Within r2SCAN meta-GGA, La2GeO4(CO3) (space group P-1) (at 300 K) is found to have an ω at 50% κph accumulation of 49 cm^-1 and an ω at 90% κph accumulation of 191 cm^-1.
Sr₃P₁₄ (space group P2₁/c) (300 K) was studied in r2SCAN meta-GGA, where its ω at 50% κph accumulation equals 38 cm^-1 and its ω at 90% κph accumulation equals 99 cm^-1.